DFT results

| formula | symmetry | method | remark | result |
|---|---|---|---|---|
| rhombohedral SnCdAsSb | R3m, No. 160 | DFT (PBEsol) | - | volume of the unit cell (hexagonal axes, Z = 3) 371.1 Å³; volume per atom 30.93 Å³ |
| W3Mo2 | Fmmm | SevenNet-l3i5 (machine-learned potential) | - | unit cell volume 321.5 Å³; number of atoms in the cell 20 |
| orthorhombic MgCaSe$_{2}$ | Amm2, No. 38 | DFT (PBEsol) | - | unit cell volume 663.8 Å³; number of atoms in the cell 24; volume per atom 27.66 Å³ |
| monoclinic ordered GeS$_{1.5}$Se$_{0.5}$ | Cm, No. 8 | PET-OMAD-S+D3(BJ) (machine-learned potential) | doubtful: it relaxed to a cell whose proportions differ from the given one's by over 8% | volume of the unit cell (12 atoms) 288.3 Å³; volume per atom 24.02 Å³ |
| hexagonal ZnSrSi | P-6m2, No. 187 | HISS | - | volume of the unit cell 72.41 Å³; number of formula units Z 1 |
| SrPtGe3 | I4mm | DFT (r2SCAN) | - | cell volume V 206.1 Å³; number of formula units Z 2 |
| trigonal Al$_{2}$C | P-3m1, No. 164 | r2SCAN+rVV10 | - | cell volume V (6 atoms) 85.58 Å³; volume per atom 14.26 Å³ |
| BaScF5 | C2/m | DFT (r2SCAN) | - | unit-cell volume (14 atoms) 207.6 Å³ |
| Mg3PtAu2 | P4/mmm | DFT (LDA) | - | unit-cell volume (6 atoms) 96.95 Å³; volume per atom 16.16 Å³ |
| orthorhombic CoMn$_{2}$B$_{4}$ | Pmmm, No. 47 | DFT (r2SCAN) | - | unit cell volume (Z = 2) 111.6 Å³; volume per atom 7.970 Å³ |
| orthorhombic BiGa$_{2}$PO$_{8}$ | Cmmm, No. 65 | DFT (r2SCAN) | - | unit cell volume 241.0 Å³; number of formula units Z 2; volume per atom 10.04 Å³ |
| L21 SnNi$_{2}$Ti | - | DFT (LDA) | - | cell volume V 212.9 Å³; number of atoms in the cell 16 |
| hcp Ag | P63/mmc | SCC-DFTB (tight binding) | - | unit cell volume (2 atoms) 38.59 Å³; volume per atom 19.30 Å³ |
| tetragonal PaCs$_{2}$OI$_{5}$ | I4mm, No. 107 | r2SCAN+rVV10 | - | unit cell volume (Z = 2) 792.4 Å³ |
| Ru2CuAl6 | C2/c | MACE-MPA-0 (machine-learned potential) | - | volume of the unit cell (Z = 4) 602.9 Å³ |
| tetragonal RuIrW$_{2}$ | P4/mmm, No. 123 | hybrid DFT (HSE06) | - | cell volume 58.57 Å³; number of atoms in the cell 4; volume per atom 14.64 Å³ |
| tetragonal Ni$_{3}$P | I-4, No. 82 | r2SCAN+D4 | - | unit cell volume 337.0 Å³; number of atoms in the cell 32 |
| monoclinic ScYSe$_{2}$ | Cm, No. 8 | DFT (PBEsol) | - | unit cell volume (Z = 2) 171.7 Å³; volume per atom 21.46 Å³ |
| BaCdN2C2S2Cl2 | Pm | DFT (PBEsol) | - | unit cell volume (10 atoms) 222.3 Å³ |
| tetragonal HgCuNaSiS$_{4}$ | I-4, No. 82 | mBEEF | - | volume of the unit cell (Z = 2) 346.2 Å³ |
| cubic Au | Im-3m, No. 229 | DFT (PBEsol) | - | conventional cell volume 34.02 Å³; number of atoms in the cell 2 |
| rhombohedral Al$_{2}$Cu$_{5}$Ni | R-3m, No. 166 | DFT (PBEsol) | - | conventional cell volume (hexagonal axes, Z = 3) 283.9 Å³ |
| kyawthuite (BiSbO$_{4}$) | - | AM05 | - | volume of the unit cell 319.0 Å³; number of atoms in the cell 24 |
| monoclinic InBiK$_{2}$S$_{4}$ | P2/c, No. 13 | r2SCAN+rVV10 | - | unit cell volume 405.0 Å³; number of formula units Z 2 |